First-principles data

Ti2HfCN2 (space group P3m1) by RPBE -> cell volume V 64.47 Å³, number of atoms in the cell 6
TiMoC (space group P3m1) by MACE-MPA-0 (machine-learned potential) -> cell volume V 36.94 Å³, number of formula units Z 1, volume per atom 12.31 Å³
BiSb3Se3Te3 (space group Cm) by rev-vdW-DF2 -> cell volume V 606.9 Å³, number of formula units Z 2
Sn4C2TeSe (space group P-6m2) by PET-OMAD-S (machine-learned potential) -> cell volume V 158.6 Å³, number of atoms in the cell 8
ErO(SeH) (space group P4/nmm) by r²SCAN+rVV10 -> cell volume V (Z = 2) 126.8 Å³
CaBrCl (space group P2/m) by GGA-PBEsol -> cell volume V 180.8 Å³, number of formula units Z 2
beta1-Ni3Si by GGA-PBE -> cell volume V 43.12 Å³, number of formula units Z 1
TiPd2In (space group Fm-3m) by GGA-PBEsol -> cell volume V (Z = 4) 257.4 Å³
CaC2-type BaC2 by vdW-DF3-opt2 -> cell volume V (Z = 2) 134.6 Å³
Cs2ZrI6 (space group Fm-3m) by r²SCAN+rVV10 -> cell volume V (Z = 4) 1562 Å³
Zr3Zn3N (space group Fd-3m) by r2SCAN meta-GGA -> cell volume V 1763 Å³, number of formula units Z 16
GaAl15Si8Se8 (space group C2) by r²SCANh -> cell volume V 1494 Å³, number of atoms in the cell 64
Cu2CdSnSeS3 (space group Cm) by r²SCAN+rVV10 -> cell volume V (Z = 2) 346.7 Å³
Cs2PbCu2Cl6 (space group C2/m) by r²SCAN+rVV10 -> cell volume V (22 atoms) 656.7 Å³
Ho2SeI2 (space group R-3m) by r²SCAN+D4 -> cell volume V (hexagonal axes, 15 atoms) 464.8 Å³
Mn2Ir4GaAl (space group P4/mmm) by GGA-PBEsol -> cell volume V (8 atoms) 108.1 Å³